DFT results

RaSb2F12 in C2 was studied in r2SCAN+rVV10, where its monolayer electron affinity equals 5.09 eV, its layer height h from lowest to highest nucleus equals 8.12 Å, its interlayer spacing in the crystal equals 9.58 Å and its closest interlayer contact distance equals 2.79 Å.
Within r2SCAN+rVV10, SnAs2Se4 in R-3m is found to have a monolayer electron affinity of 4.75 eV, a layer height h from lowest to highest nucleus of 10.02 Å, a layer strain upon isolation from the bulk of -0.4 %, an interlayer spacing in the crystal of 12.82 Å and a closest interlayer contact distance of 3.62 Å.
platinum disulphide in P63mc was studied in r2SCAN+rVV10, where its monolayer electron affinity equals 4.62 eV, its layer height h from lowest to highest nucleus equals 2.49 Å, its layer strain upon isolation from the bulk equals -0.4 %, its interlayer spacing in the crystal equals 5.35 Å and its closest interlayer contact distance equals 3.52 Å.
C2H8Li2N10O3 in P-1 was studied in r2SCAN+rVV10, where its monolayer electron affinity equals 0.65 eV, its layer height h from lowest to highest nucleus equals 6.89 Å, its interlayer spacing in the crystal equals 5.94 Å and its closest interlayer contact distance equals 1.80 Å.